Computed values

- MnFe₂S₄ in Fd3̄m: r2SCAN density 3.82 g/cm³, energy above competing phases 48 meV/atom, cohesive energy 4.14 eV/atom, states at Fermi level 0.10 per eV per atom
- BaLa4Y5 in P63/mmc, no spin: PBE density 5.24 g/cm³, cohesive energy 3.94 eV/atom, states at Fermi level 1.45 per eV per atom